Calculated properties

Ti2PtNiGe2 in R3m, +2% uniaxial strain along [0001], other dimensions held
functional: r2SCAN
lowest optical phonon at the zone centre (negative if imaginary): 110.4 cm⁻¹

rhombohedral La$_{8}$Bi$_{4}$AsTe$_{3}$ in R$\bar{3}$m
functional: r2SCAN+rVV10
states at the Fermi level per eV per atom of its element (La 5d): 0.62
states at the Fermi level per eV per atom of its element (La 4f): 0.11
states at the Fermi level per eV per atom of its element (Bi 6s): 0.002
states at the Fermi level per eV per atom of its element (Bi 6p): 0.10
states at the Fermi level per eV per atom of its element (As 4s): 0.002
states at the Fermi level per eV per atom of its element (As 4p): 0.070

rhombohedral CsGeCl3 in R3m
functional: HSE06
calculated least direct gap: 2.43 eV

cubic TiNiRhSn in F$\bar{4}$3m
functional: r2SCAN
permittivity at 633 nm (ε1): 12
permittivity at 633 nm (ε2): 20

monoclinic FrTa(AsO$_{4}$)$_{2}$ in C2/m
functional: r2SCAN
remark: has imaginary modes
most imaginary phonon frequency: -29 cm-1
highest phonon frequency: 1020 cm-1

ZrRuAs in Pnma
functional: r2SCAN
states at the Fermi level: 0.62 per eV per atom

orthorhombic ordered Mg$_{0.4}$Zn$_{0.6}$O in Imm2
functional: r2SCAN
mean electronic relative permittivity: 3.611
long-wavelength refractive index (mean over directions): 1.900

triclinic CrSO$_{4}$·5H$_{2}$O in P$\bar{1}$
functional: r2SCAN+U+rVV10
electrons per atom (filled shells, O 2p): 4.9
band centre from the valence band top (filled shells, O 2p): -6.28 eV

monoclinic CaMg$_{5}$Sn$_{6}$ in C2/m
functional: r2SCAN
plasma frequency: 5.09 eV
rms Fermi velocity: 9.73 ×10⁵ m/s
resistivity times mean free path: 19.8 ×10⁻¹⁶ Ω m²
lowest plasma frequency: 2.09 eV
highest plasma frequency: 6.38 eV
resistivity times mean free path along best axis: 12.7 ×10⁻¹⁶ Ω m²

triclinic Sn$_{2}$PbGe$_{3}$Te$_{6}$ in P1
functional: SevenNet-l3i5 (machine-learned potential)
bulk modulus: 31 GPa

CrMn2Ir in P4/mmm
functional: r2SCAN
states at the Fermi level per eV per atom of its element (Cr 3d): 0.31
states at the Fermi level per eV per atom of its element (Mn 3d): 0.15
states at the Fermi level per eV per atom of its element (Ir 5d): 0.26

trigonal BiFeSbO$_{6}$ in P$\bar{3}$
functional: r2SCAN+U
sizes of spin moments (with spin-orbit coupling, Fe): 3.92 μB

BaScSe2F in P4/mmm
functional: r2SCAN
remark: doubtful
lattice thermal conductivity along the c axis at 300 K: 7.652 W/(m K)

monoclinic KPb$_{2}$Br$_{5}$
functional: r2SCAN with spin–orbit coupling
valence spin splitting: 0.00 meV
valence spin splitting coefficient α: 0.00 eV Å
conduction spin splitting: 0.00 meV
conduction spin splitting coefficient α: 0.00 eV Å

tetragonal ordered In$_{0.4}$Ga$_{0.4}$Al$_{0.2}$As in I$\bar{4}$m2, (001) biaxial strain, ε = +1.6%
functional: PET-OMat-S (machine-learned potential)
lowest optical phonon at the zone centre (negative if imaginary): 47.86 cm⁻¹

tetragonal Y$_{2}$AuO$_{2}$ in I4/mmm
functional: r2SCAN
elastic constant (C11): 166 GPa
elastic constant (C12): 79.3 GPa
elastic constant (C13): 50.4 GPa
elastic constant (C33): 149 GPa
elastic constant (C44): 16.9 GPa
elastic constant (C66): 80.1 GPa

orthorhombic BaMg$_{2}$Ti$_{2}$O$_{7}$ in Imm2, positive charge carriers (holes)
functional: r2SCAN with spin–orbit coupling
Seebeck coefficient at 300 K (doping 1e+18 per cm³): 659 μV/K
Seebeck coefficient at 300 K (doping 1e+19 per cm³): 461 μV/K
Seebeck coefficient at 300 K (doping 1e+20 per cm³): 265 μV/K
Seebeck coefficient at 300 K (doping 1e+21 per cm³): 85 μV/K

cubic SnTiF$_{6}$ in Fm$\bar{3}$m
functional: PET-MAD-S 1.6 (machine-learned potential)
lowest optical phonon at the zone centre (negative if imaginary): -35.05 cm⁻¹

Y12Si5S28 in P1
functional: r2SCAN
volume: 21.1 Å³/atom

rhombohedral Co$_{5}$PdNi$_{2}$ in R3m, at p = 5 GPa
functional: r2SCAN
volume: 11.1 Å³/atom

kesterite Cu$_{2}$ZnGeTe$_{4}$, gap: HSE06
functional: Meep, on r2SCAN+rVV10
mask's difference in best focus between two pitches: 7.7 nm
contrast of the mask's dense lines: 93.8 %

orthorhombic ScHf$_{3}$Pt$_{2}$ in Pmc2$_{1}$
functional: r2SCAN
mean Bader basin volume (Sc): 11.8 Å³
mean Bader basin volume (Hf): 15.4 Å³
mean Bader basin volume (Pt): 31.7 Å³

delafossite silver chromite, T = 300 K
functional: r2SCAN+U
lattice thermal conductivity within one 100 nm grain (a): 34 W/(m K)
lattice thermal conductivity within one 100 nm grain (b): 34 W/(m K)
lattice thermal conductivity within one 100 nm grain (c): 20 W/(m K)

VSn$_{2}$/4H-SiC(000$\bar{1}$) metal-semiconductor junction
functional: r2SCAN
interface energy: 1.44 J/m²